First-principles data

We ran r2SCAN+rVV10 on Cl1 Li1 Se1 Sr1 (R-3m) and found that its layer thickness between outermost nuclei is 9.97 Å, its layer strain when freed is -1.6 %, its layer spacing in the crystal is 12.08 Å and its shortest contact between layers is 3.48 Å.
We ran r2SCAN+rVV10 on Ca3Te2 (R-3m) and found that its layer thickness between outermost nuclei is 7.55 Å, its layer strain when freed is -1.2 %, its layer spacing in the crystal is 10.77 Å and its shortest contact between layers is 4.13 Å.